Computed values

## calcium metavanadate [C2/m], at 300 K
DFT (r2SCAN) results
median speed (heat carriers along the best direction): 3.2 km/s
median lifetime (heat carriers along the best direction): 1.2 ps

## B19 MoIr [Pmma], at 300 K
DFT (r2SCAN) results
median speed (heat carriers along the best direction): 1.7 km/s
median lifetime (heat carriers along the best direction): 21 ps

## ZnP [P-1], at 300 K
DFT (r2SCAN) results
median speed (heat carriers along the worst direction): 1.5 km/s
median lifetime (heat carriers along the worst direction): 13 ps

## Na2PtTeO6 [P-31c], at 600 K
DFT (r2SCAN) results
median speed (heat carriers along the best direction): 2.4 km/s
median lifetime (heat carriers along the best direction): 4.3 ps

## SbP5 [Cm], at 300 K
r²SCAN+rVV10 results
median speed (heat carriers along the best direction): 2.7 km/s
median lifetime (heat carriers along the best direction): 7.0 ps

## CrMoSe4 [P-6m2], at 300 K
r²SCAN+rVV10 results
median speed (heat carriers along the worst direction): 1.1 km/s
median lifetime (heat carriers along the worst direction): 75 ps

## UO2Cl2 [Pnma], at 300 K
DFT (r2SCAN) results
median speed (heat carriers along the worst direction): 1.3 km/s
median lifetime (heat carriers along the worst direction): 7.9 ps

## Nb3SeBr7 [P3m1], at 600 K
r²SCAN+rVV10 results
median speed (heat carriers along the best direction): 1.9 km/s
median lifetime (heat carriers along the best direction): 8.6 ps